Calculated properties

- Ti4MnIn3 (P4/mmm, #123): r2SCAN meta-GGA electronic DOS at the Fermi energy 0.60 per eV per atom
- VNi4Ge (C2/m, #12): r2SCAN meta-GGA electronic DOS at the Fermi energy 0.61 per eV per atom
- GaAl2P3(010) surface (Cc, #9), GaAlP2-terminated, with Al2P2 beneath, from the bulk band edges: r2SCAN meta-GGA surface ionization potential 5.80 eV
- Sr2Ag6Zn3 (R-3c, #167): r2SCAN meta-GGA Bader volume averaged over Sr sites 19.4 Å^3, Bader volume averaged over Ag sites 23.7 Å^3, Bader volume averaged over Zn sites 16.1 Å^3
- SrCaFeNbO6 (Cc, #9): r2SCAN meta-GGA largest altermagnetic band splitting 0.45 eV, mean altermagnetic band splitting 0.093 eV, energy by which the lowest altermagnetic ordering is favored over its best non-AM competitor 19.8 meV per magnetic atom
- NH4WCl6 (C2/c, #15): r2SCAN+U+rVV10 E above hull 0.0 meV/atom, D_calc 3.29 g/cc
- disilicon dinitride oxide (Cmc21, #36), N–O complex (N_{O}–O_{N}): r2SCAN meta-GGA minimum energy found with respect to the nearest pair for charge 0 and defect–defect distance 3.89 Å 0.42 eV
- Y6PdSe3S2 (C2/m, #12): r2SCAN meta-GGA (remark: metallic, and in good metals electrons carry most of the heat) B/G 1.88, longitudinal sound velocity 4.95 km s⁻¹, sound velocity vT (shear mode) 2.76 km s⁻¹, mean sound velocity vm 3.08 km s⁻¹, characteristic Debye temperature Θ 321 K, theoretical minimum κL 0.72 W m-1 K-1
- Ti2Au3Al (P2/m, #10): r2SCAN meta-GGA Fermi-level density of states g(EF) in the presence of SOC 0.46 per eV per atom
- hexagonal close-packed aluminium(10-11) surface, Al-terminated, with Al beneath: r2SCAN meta-GGA work function 4.24 eV; vs expt.: Al (phase not stated): work function = 4.28 eV (electrode, literature value used for barrier calculation)
- SrLa2SnO6 (R3, #146): r2SCAN meta-GGA E above hull 75 meV/atom, atomization energy per atom 6.00 eV per atom, D_calc 6.13 g/cc, ΔHf (incl. SOC) -3.005 eV per atom
- Ca2VPt3Si4 (P-4m2): r2SCAN meta-GGA atomic volume 17.5 Å^3/atom
- Zn2Ga2Al3 (P-1): r2SCAN meta-GGA Bader volume averaged over Zn sites 18.0 Å^3, Bader volume averaged over Ga sites 21.0 Å^3, Bader volume averaged over Al sites 13.8 Å^3
- Ag2PuBr8 (C2/m, #12): r2SCAN+rVV10 shifted to the HSE06 gap long-wavelength index of refraction 2.14, high-frequency dielectric constant 4.58, refractive index n (λ = 589 nm) 2.14, static electronic birefringence 0.432, birefringence Δn at 589 nm 1.023, threshold energy for direct absorption of 1 per micrometer 1.83 eV
- In4GaTe3Se2(11-20) surface (R-3m, #166), 6.3 Å film: WC density of states N(E) averaged over approximately EF ± 0.2 eV 0.264 states/eV per atom
- TlBaFe2Cl8 (C2/m): r2SCAN meta-GGA mean Fe spin magnetic moment including the spin polarization it induces 4.49 Bohr magnetons